Simulation summary

CsLa2Cl7 (Cmcm, #63); r²SCAN+rVV10; magnetic moment: 0.00 μB per formula unit
AuSb2Xe2F12 (P-1, #2); r²SCAN+rVV10; magnetic moment per formula unit: 0.00 μB
BaCuCrF7 (Cc, #9); r²SCAN+U; total magnetic moment: 2.0 μB per formula unit
Np3Pd2As2Te (R-3m, #166); PBE; net magnetic moment: 12.99 μB per formula unit